Calculated properties

Calculations on a C dopant on an O site in fluorite ceric oxide with DD-RSH-CAM (remark: further charges may be stable) yield a relaxation energy for hole capture in charge state -1 of 0.78 eV, a mean phonon energy ħω for hole capture at q = -1 of 48 meV, a lower bound on the Huang–Rhys factor S for hole capture in charge state -1 of 16.1, a classical NMP hole-capture barrier (initial charge state -1) of 1.82 eV and an emission peak energy for radiative hole capture in charge state -1 of 2.38 eV.

Calculations on a missing Pt atom in PtOF₂ (space group Pca2₁) with r²SCAN+rVV10 with HSE06 band edges (remark: further charges may be stable) yield a relaxation energy for hole capture in charge state -2 of 0.18 eV and a luminescence band width at 300 K for capture of a hole by the defect with charge -2 of 0.25 eV.

Calculations on a C dopant on an O site in NiAs-type baria (space group P6₃/mmc) with r²SCAN with HSE06 band edges yield a relaxation energy for hole capture in charge state 0 of 0.97 eV, a mean phonon energy ħω for hole capture at q = 0 of 22 meV and a lower bound on the Huang–Rhys factor S for hole capture in charge state 0 of 44.3.